Ag₁₆Hg₈Sn₇VSe₈S₂₄ (space group Cm) was studied in r2SCAN+rVV10, where its unit-cell volume equals 3167 Å³, its number of formula units Z equals 2 and its volume per atom equals 24.74 Å³.